Ba$_4$Zn (space group I4/m) / r2SCAN+SOC / conventional cell volume (10 atoms): 508.7 Å³ / volume per atom: 50.87 Å³